Computed values

compound, space group, case, functional, remark, result, measured
MgGaVO4 (magnesium gallium vanadium oxide), P4_122, absolute temperature 600 K, r²SCAN+U, -, median mean free path of heat-carrying phonons 60 nm; median heat-carrier speed 4.3 km s⁻¹; median τ of heat-carrying phonons 13 ps, -
NbP0.75V0.25O5, Pnma, substitutionally disordered alloy, r2SCAN, -, volume 15 Å³ per atom, -
GeS, P2_1/m, -, r²SCAN+rVV10, -, formation enthalpy -0.2 eV per atom, "GeS (orthorhombic, Pnma): formation enthalpy -69 kJ/mol"
C16H14CdO7, P-1, -, r²SCAN+rVV10, -, stiffness coefficient c11 58.8 GPa; stiffness coefficient c12 16.3 GPa; stiffness coefficient c13 46.9 GPa; stiffness coefficient c22 23.4 GPa; stiffness coefficient c23 17.9 GPa; stiffness coefficient c33 85.8 GPa, -
Sr2ZnO3 (strontium zinc oxide), Immm, -, r2SCAN, doubtful, conduction-band effective mass 0.41 m₀, -
Ca3LaTi4O12 (calcium lanthanum titanium oxide), Pm, -, r²SCAN+U, -, "volume dependence of the magnetic moment, ∂ln m/∂ln V 0.56; hydrostatic bulk modulus 191 GPa", -
TiSnS4, I-4, 1 + 1 superlattice, WC, -, mh* (harmonic average over directions) 0.892 m₀, -
Cs2MgH4 (cesium magnesium hydride), I4/mmm, [100] axis strained uniaxially by -0.8%, HSE06, -, minimum optical phonon frequency ω_min at the Γ point (imaginary modes negative) 60.75 cm^-1, -
MnIn2AlS6 (manganese indium aluminum sulfide), C2/c, -, r2SCAN, -, conduction-band effective mass 3.80 m₀, -
Ta7Mo, R-3m, -, r2SCAN, -, "bare intraband plasma frequency ħω_p 6.04 eV; minimum principal-axis bare plasma energy ħω_p,min 5.91 eV; lowest-energy plasmon 22.55 eV; plasmonic FOM (−Re ε/Im ε) at 633 nm 0.21; solar absorptivity of the opaque material 33 %; T_lum (film thickness 10 nm) 32 %", -
Ba2MgGa2As4, C2/m, at 300 K, r²SCAN+rVV10, -, intragranular κ_lat along the a axis (grain size 100 nm) 0.73 W/(m·K); b-axis lattice thermal conductivity of a single 100 nm grain 1.5 W/(m·K); intragranular κ_lat along the c axis (grain size 100 nm) 0.75 W/(m·K), -
Y5RuAu2 intermetallic, Pbam, -, r2SCAN, -, electric field gradient Vzz at Ru -15.4 ×10²¹ V/m²; Ru quadrupolar asymmetry parameter ηQ 0.86; Ru NQCC (absolute value) 171 MHz; highest NQR transition frequency for Ru 46.3 MHz, -
ordered In0.875Al0.125As, F-43m, -, r2SCAN, -, volume 28 Å³ per atom, -
"ZnSe–Zn0.5Mg0.5S0.75Se0.25 heterointerface, (001) orientation, at the in-plane lattice constant of GaAs", -, -, HSE06 + SOC, -, conduction band offset ΔEc (positive if lower in the first layer) 0.292 eV; valence band offset ΔEv (positive if lower in the second layer) 0.799 eV; calculated band gap Eg of the first layer 2.318 eV; calculated band gap Eg of the second layer 3.410 eV, -
Fe4PtPd2Ni3 intermetallic, P4mm, -, r2SCAN, -, total magnetic moment per atom 1.5 μB per atom, -
LaYAg, Cmcm, -, r2SCAN, -, color coordinate L* 80; CIELAB a* -1; CIELAB yellow-blue coordinate b* 1; colour coordinate C* (CIELAB) 1, -
K2CrO4 (potassium chromium oxide), Pnma, -, revPBE, it relaxed far from the starting structure, calculated energy band gap 3.0 eV, -
C26H38N6S2, P-1, -, r²SCAN+rVV10, -, sulfur 3p occupation number per atom 4.5; centroid of the occupied S 3p PDOS (E_VBM = 0) -1.00 eV, -
Ta2Ge (tantalum germanide), I4/mcm, "(110) facet, outermost layer Ta, subsurface 2 Ge", r2SCAN, -, workfunction 4.2 eV, -
rocksalt PbSe, Fm-3m, -, HISS, -, calculated energy band gap 0.9 eV, band gap 0.27 eV (halite)
ordered Sr0.5Ca0.5Si2, I-4m2, "point defect Mg_{Ca}, sublattice concentration 1/5", HSE06, -, energy of substitution 2.0 eV, -
ClIPSbSr4, P1, -, SevenNet-l3i5+D3(BJ) (machine-learned potential), -, arithmetic mean of the Voigt and Reuss shear moduli 13.95 GPa; modulus of elasticity (Hill average) 35.84 GPa; highest zone-center phonon frequency of the computed cell 229.5 cm^-1; energy per atom referenced to the P2/m atomic arrangement 1.860 meV atom⁻¹; ν (Hill average) 0.285; isotropic aggregate VP 3.380 km s⁻¹, -
K2(HCO3)F·H2O, P2_1/m, -, r²SCAN shifted to the HSE06 gap, -, "index of refraction along b at a wavelength of 589 nm 1.40; n (λ = 589 nm, E at 45° to c) 1.47; index of refraction at 29° to the a-axis for a wavelength of 589 nm 1.52", -
Ba4Zn3Ge (barium zinc germanide), Pmm2, "point defect Sn_{Ge}, sublattice concentration 1/4", r²SCAN+D3(BJ), doubtful: it includes the strain energy of another functional's geometry, energy of substitution -0.2 eV, -
Hg6TeS3Se2, -, "sheet, +2.4% biaxial strain in its plane", PBEsol, doubtful, conduction band minimum below the vacuum level 5.0 eV, -
LaAg3S3 (lanthanum silver sulfide), R-3, -, r2SCAN, -, electron Fröhlich parameter αe 0.857; polaron binding energy E_pol (electron) 27 meV; e⁻ polaron eff. mass 0.33 m₀; mean energy of the longitudinal polar phonons 31 meV, -
CNNb4, P-3m1, -, HSE06, -, formation enthalpy -0.8 eV per atom, -
CsKGeS3, C2/m, -, r²SCAN+rVV10, -, energy separation between the two highest valence bands 0.00 eV, -
TiAl3-type InPd3, I4/mmm, -, r2SCAN, -, electronic DOS in a window of about ±0.2 eV centered on the Fermi energy 0.383 states/eV per atom; Fermi-surface average of vF 6.837 10⁵ m/s, -
Ti3Ni4 intermetallic, R-3, "(10-11) facet, outermost layer Ti, subsurface Ni", r2SCAN, -, workfunction 3.9 eV, -
Ta2Ir2AlSb, I-42d, -, r2SCAN, -, hull distance 0.0 meV atom⁻¹; energy of cohesion 6.77 eV per atom; calculated density 13.06 g/cm3; ΔEf with SOC -0.720 eV per atom, -
Sc3AlO6 (scandium aluminum oxide), Cmc2_1, -, r2SCAN, -, stiffness coefficient c44 66.8 GPa; stiffness coefficient c55 65.9 GPa; stiffness coefficient c66 34.9 GPa, -